Q: What does PBEsol give for Rh3GdC [Pm-3m, No. 221]?
A: The current-weighted carrier mean free path ℓ (300 K) is 43 nm and the absolute value of the transport spin polarization is 0.0 %.